Calculated properties

B2 Li1 Na1 P4 Rb4 [Cm, #8]
functional: DD-RSH-CAM
threshold energy for strong absorption (10 per micrometer): 3.528 eV
R at 589 nm: 14.61 %
index of refraction n for 589 nm light: 2.237
Im(ñ) at 589 nm: 0.000
index of refraction n for 193 nm light: 1.861
Im(ñ) at 193 nm: 1.073